First-principles data

We ran r²SCAN on Co6InN3 in Cmmm (remark: the magnetic order is undecided) and found that its total spin moment is 10.72 μB/formula unit.
We ran r²SCAN on Ir2SnSi in Pmmn and found that its total spin moment is 0.00 μB/formula unit.
When argentic oxide in Pm-3n is calculated with r²SCAN, the total spin moment is 0.00 μB/formula unit.
We ran GGA-PBEsol on Y2Fe14B in P42/mnm and found that its total spin moment is 25.52 μB/formula unit.
When half-Heusler lanthanum platinum bismuthide is calculated with rev-vdW-DF2, the total spin moment is 0.00 μB/formula unit.
We ran TM on americium(III) oxybromide in P4/nmm and found that its total spin moment is 6.0 μB/formula unit.
When WVO4 in Cmmm is calculated with r²SCAN, the total spin moment is 2.22 μB/formula unit.
When SrCa2PbSe4 in P4/mmm is calculated with r²SCAN, the total spin moment is 0.00 μB/formula unit.